Calculated properties

Formula & Space group & Theory & ΔHf [eV/atom] \\
\hline
Cl3CsCu2 & #63 & r²SCAN & -1.17 \\